DFT results

compound & symmetry & case & theory & result \\
\hline
Ti$_{6}$Fe$_{5}$Al & #71 & - & SevenNet-0 (machine-learned potential) & lowest zone-centre optic mode frequency (negative when imaginary) 79.39 1/cm \\
MgHfO3 & R-3 & on the lattice of CdHfO3 & DFT (PBEsol) & lowest zone-centre optic mode frequency (negative when imaginary) 95.51 1/cm; average ε$_{∞}$ 3.985; long-wavelength index of refraction (isotropic average) 1.996; birefringence n$_{∥}$ − n$_{⊥}$ relative to the optic axis -0.142 \\